{"formula": "amorphous O60Y40", "case": "copper at an interstitial site (Cu_i), averaged over sites", "xc": "DFT-HSE06", "remark": "this method failed its lab check; a learned potential made the glass", "transition level above valence band (+3/+2) [eV]": 0.47, "transition level below conduction band (+3/+2) [eV]": 4.69, "transition level above valence band (+2/+1) [eV]": 1.77, "transition level below conduction band (+2/+1) [eV]": 3.39, "transition level above valence band (+1/0) [eV]": 4.33, "transition level below conduction band (+1/0) [eV]": 0.83}
{"formula": "ordered Ge0.4375Si0.5625", "sg": "Pm", "case": "nitrogen substitutional on germanium (NGe), crystallographic site 1b, atomic coordinates (0.38, 0.5, 1.0)", "xc": "r2SCAN with HSE06 band edges", "transition level above valence band (0/-1) [eV]": 0.56, "transition level below conduction band (0/-1) [eV]": 0.43}